DFT results

PBEsol gives Na3O4V [P-43m] a unit cell volume (Z = 1) of 118.2 Å³ and a volume per atom of 14.77 Å³.
MACE-MPA-0 (machine-learned potential) predicts that Hf3Nb2O10 [I4/mmm] has a cell volume V of 323.8 Å³, a number of atoms in the cell of 30 and a volume per atom of 10.79 Å³.
r2SCAN predicts that C4NbSiTi2 [P3m1] has a volume of the conventional unit cell (Z = 1) of 101.2 Å³.
r2SCAN+rVV10 gives Cs2GaAlSe4 [C2] a unit-cell volume of 532.3 Å³ and a number of atoms in the cell of 16.
PET-OMat-S (machine-learned potential) predicts that RuTl3 [P42/mnm] has a volume of the unit cell (Z = 4) of 400.7 Å³ and a volume per atom of 25.04 Å³.
r2SCAN gives Ca2LaAl3Si3 [P-62m] a volume of the unit cell of 203.7 Å³, a number of atoms in the cell of 9 and a volume per atom of 22.63 Å³.
r2SCAN gives Co2PSiW2 [Cmcm] a cell volume V of 282.5 Å³, a number of formula units Z of 4 and a volume per atom of 11.77 Å³.
RPBE predicts that GeSiTaZr [Pm] has a unit cell volume (8 atoms) of 140.5 Å³.
r2SCAN predicts that Ca5In2P6 [Pbam] has a cell volume V (Z = 2) of 608.4 Å³ and a volume per atom of 23.40 Å³.
rVV10 predicts that NbRh2Fe [P4/mmm] has a cell volume V (Z = 1) of 60.46 Å³.
r2SCAN gives C3Hf2Ti [P-3m1] a unit cell volume (Z = 1) of 70.38 Å³ and a volume per atom of 11.73 Å³.
r2SCAN+rVV10 predicts that CeCl8Na2Sr [P2/m] has a cell volume (Z = 1) of 344.2 Å³ and a volume per atom of 28.68 Å³.
r2SCAN+rVV10 gives AgI3 [C2] a unit cell volume of 295.8 Å³ and a number of atoms in the cell of 8.
PET-OMAD-S (machine-learned potential) predicts that Pb2SeTe [R-3m] has a cell volume (hexagonal axes) of 370.3 Å³ and a number of formula units Z of 3.
r2SCAN+rVV10 predicts that BaCaEuSb2 [Cmc21] has a conventional cell volume (Z = 4) of 738.2 Å³.
r2SCAN-L gives Nb4N3 [Cmmm] a unit cell volume (Z = 2) of 167.5 Å³.
r2SCAN gives Cl4Fr2I2Mn [I4/mmm] a conventional cell volume of 621.6 Å³ and a number of atoms in the cell of 18.
PBEsol predicts that Au2Cu3 [R-3m] has a unit cell volume (hexagonal axes) of 218.7 Å³ and a number of formula units Z of 3.
r2SCAN+rVV10 predicts that Al2Cl8Sn [C2/c] has a cell volume V of 1217 Å³, a number of atoms in the cell of 44 and a volume per atom of 27.67 Å³.
r2SCAN+rVV10 gives Ca4CoFHf6O27Ti5 [P1] a conventional cell volume of 510.0 Å³ and a number of atoms in the cell of 44.
optB88-vdW predicts that ZrPtS3Se [Cm] has a unit cell volume of 267.8 Å³ and a number of formula units Z of 2.
PET-MAD-S 1.6+D3(BJ) (machine-learned potential) gives Be2HgTe5Zn2 [I-4m2] a volume of the unit cell (Z = 2) of 537.0 Å³.
SevenNet-l3i5 (machine-learned potential) gives full-Heusler Pd2ScSn a unit cell volume of 286.8 Å³, a number of atoms in the cell of 16 and a volume per atom of 17.92 Å³.
vdW-DF-cx predicts that NaCl-type HNa has a volume of the conventional unit cell (8 atoms) of 115.3 Å³ and a volume per atom of 14.41 Å³.